DFT results

With r²SCAN, we obtain for strontium hexaaluminate (SrAl12O19) a unit cell volume (64 atoms) of 589.4 Å³. Calculations on RuTaSb in F-43m, cubic with TPSS yield a unit cell volume of 233.3 Å³, a number of formula units Z of 4 and a volume per atom of 19.44 Å³. With r²SCAN, we obtain for In3Zr in I4/mmm, tetragonal a unit cell volume of 179.0 Å³ and a number of atoms in the cell of 8. Calculations on lithium ferrophosphate (LiFePO4) in Pnma, orthorhombic with PBEsol (remark: not the ground state) yield a unit cell volume of 285.6 Å³ and a number of formula units Z of 4. With PBEsol, we obtain for delafossite copper(I) gallium oxide in R-3m, rhombohedral a unit cell volume (hexagonal axes, Z = 3) of 130.8 Å³. With r²SCAN, we obtain for CuAlOSe in P4/nmm a unit cell volume of 108.5 Å³, a number of atoms in the cell of 8 and a volume per atom of 13.56 Å³. Calculations on Bi3Au2Sr in C2/m, monoclinic with r²SCAN+rVV10 yield a unit cell volume (24 atoms) of 670.6 Å³. With r²SCAN+U, we obtain for W2BaO6 in C2/m, monoclinic a unit cell volume (Z = 2) of 281.9 Å³.